Computed values

formula	space group	theory	result
Ag8Hf3Sn(PO4)8	P-1	r²SCANh	unit-cell volume (Z = 1) 727.0 Å³
SrCa2Al6C6	P-3m1, trigonal	r2SCAN	unit-cell volume 200.1 Å³; number of formula units Z 1; volume per atom 13.34 Å³
SrMg	Cmcm, orthorhombic	r2SCAN	unit-cell volume 315.1 Å³; number of atoms in the cell 8
Ca2AgAu2	Immm, orthorhombic	r2SCAN	unit-cell volume (Z = 2) 234.7 Å³
TiS3	P21/m	rVV10	unit-cell volume (8 atoms) 152.9 Å³; volume per atom 19.12 Å³
beta-SrCN2	R-3m	r²SCAN+D3	unit-cell volume (hexagonal axes) 204.2 Å³; number of formula units Z 3
CaSnS3	Cmcm, orthorhombic	HSE06	unit-cell volume 431.5 Å³; number of atoms in the cell 20; volume per atom 21.57 Å³
CuInSe2	R3m	PBEsol	unit-cell volume (hexagonal axes, Z = 3) 288.3 Å³
NiPd2Cu	Fm-3m	r2SCAN	unit-cell volume (Z = 4) 209.6 Å³
La3Fe6Si2Ge	C2/m, monoclinic	r2SCAN	unit-cell volume 458.0 Å³; number of atoms in the cell 24
TiCu2Al	Fm-3m	PET-OMAD-S (machine-learned potential)	unit-cell volume (Z = 4) 211.4 Å³; volume per atom 13.21 Å³
Cu2InGaO4	P-3m1, trigonal	PBEsol	unit-cell volume (8 atoms) 98.41 Å³
sodium indate (NaInO2)	R-3m, rhombohedral	HSEsol	unit-cell volume (hexagonal axes) 145.1 Å³; number of formula units Z 3
WMoIr2Co4	Amm2, orthorhombic	r2SCAN	unit-cell volume 202.7 Å³; number of formula units Z 2
Cu2PtSi	P21/m, monoclinic	r2SCAN	unit-cell volume 1059 Å³; number of atoms in the cell 80
CaMn2O4	Pbcm	r²SCAN+U	unit-cell volume (Z = 4) 306.3 Å³
In3GaSb4	P-43m	LDA	unit-cell volume (8 atoms) 257.6 Å³
indium arsenide (InAs)	Cmc21, orthorhombic	PET-OMat-S (machine-learned potential)	unit-cell volume 237.5 Å³; number of formula units Z 4; volume per atom 29.69 Å³
Zr2AsN2	C2/c	r2SCAN	unit-cell volume 637.6 Å³; number of formula units Z 8; volume per atom 15.94 Å³
CaAl3	Cmcm, orthorhombic	r2SCAN	unit-cell volume (Z = 4) 352.3 Å³
Ag2Be2SnS5	Cc	r²SCAN+rVV10	unit-cell volume 769.6 Å³; number of formula units Z 4
NbS2IBr	P-1	r²SCAN+rVV10	unit-cell volume (10 atoms) 266.0 Å³
CsTlBr3	Fm-3m, cubic	r²SCAN+rVV10	unit-cell volume 1542 Å³; number of formula units Z 8
monoclinic sodium aluminum fluoride	-	r²SCAN+rVV10	unit-cell volume (Z = 2) 225.0 Å³; volume per atom 11.25 Å³